First-principles data

compound	space group	method	remark	total spin moment [μB/formula unit]
Pb<sub>2</sub>LuNbO<sub>6</sub>	R3	hybrid DFT (HSE06)	-	0.00
Ti<sub>5</sub>Co<sub>4</sub>Cu	P4/mmm	DFT (r2SCAN)	-	2.62
LiNbO3-type MnSnO<sub>3</sub>	-	r2SCAN+U	-	0.00
RbBaAlF<sub>6</sub>	F-43m	DFT (r2SCAN)	-	0.00
Mg<sub>3</sub>SiSe<sub>4</sub>Cl<sub>2</sub>	Pnma	DFT (r2SCAN)	-	0.00
CdC2S2O6F6	R-3	HSE06+D3	-	0.00
FeNi<sub>2</sub>Ga	P4/mmm	DFT-PBEsol	-	3.04
CsCuZrS<sub>3</sub>	Cmcm	DFT (r2SCAN)	-	0.00
TcIrSi<sub>2</sub>	Fm-3m	DFT (r2SCAN)	-	0.00
Fe<sub>4</sub>GaAs	P-62m	DFT (r2SCAN)	-	10.03
KIr<sub>4</sub>Al<sub>3</sub>Ge	P4/nmm	r2SCAN+rVV10	-	0.00
ZrTiIn<sub>2</sub>	P4/mmm	DFT (r2SCAN)	-	0.00
Mo2VReS8	P-6m2	PBE+D3(BJ)	another spin order may be lower	1.19
Bi<sub>2</sub>ZnTe<sub>4</sub>	P3m1	r2SCAN+rVV10	-	0.00
RbVFeO<sub>6</sub>	Imma	HSEsol	another spin order may be lower	2.26
Ba3Ge8Si4O27	C2	hybrid DFT (HSE06)	-	0.00
MgHg<sub>2</sub>ZnS<sub>4</sub>	Pc	DFT (r2SCAN)	-	0.00
SrScF5	P4/nmm	r2SCAN+rVV10	-	0.00
B<sub>9</sub>C<sub>2</sub>N<sub>9</sub>	Cm	DFT (r2SCAN)	-	0.00
MgNi2O4	Fd-3m	DFT-PBEsol	-	2.00
CsMo<sub>2</sub>Br<sub>6</sub>Cl	I4<sub>1</sub>/amd	r2SCAN+U	-	0.00
Ta<sub>2</sub>Mo<sub>2</sub>O<sub>11</sub>	R-3m	r2SCAN+rVV10	-	0.00
In<sub>2</sub>CrF<sub>5</sub>	P-1	r2SCAN+U+rVV10	-	3.00
LaYCo<sub>2</sub>	Pmc2<sub>1</sub>	DFT (r2SCAN)	-	0.00
MgTcP	P4/nmm	DFT (r2SCAN)	-	0.00
NiAuTe	P1	r2SCAN+rVV10	-	0.00
spinel Co<sub>3</sub>O<sub>4</sub>	-	revPBE	in its own antiferromagnetic order	0.00
Ti<sub>2</sub>Te<sub>3</sub>	C2/m	r2SCAN+rVV10	-	2.0
Ti<sub>2</sub>HgN	P6<sub>3</sub>/mmc	DFT (r2SCAN)	-	0.00
K4AlCr2F12	P42/mmc	r2SCAN+U	the magnetic order is undecided	7.00
FePtAuCu	I-4m2	MS1	another spin order may be lower	3.75
In(SH)S	Pmn2<sub>1</sub>	r2SCAN+rVV10	-	0.00